Formula & Space group & Functional & Constant-volume heat capacity at 50 K [J/(mol K)] & Constant-volume heat capacity at 100 K [J/(mol K)] & Constant-volume heat capacity at 200 K [J/(mol K)] & Constant-volume heat capacity at 298 K [J/(mol K)] & Constant-volume heat capacity at 600 K [J/(mol K)] & Constant-volume heat capacity at 1000 K [J/(mol K)] \\
\hline
Ir$_{2}$Y$_{5}$O$_{12}$ & C2/m, No. 12 & r2SCAN meta-GGA & 51 & 150 & 300 & 374 & 445 & 464 \\
AlGaMnO$_{4}$ & Cmcm, No. 63 & r2SCAN+U & 15.4 & 48.3 & 98.0 & 126.7 & 158.9 & 168.7 \\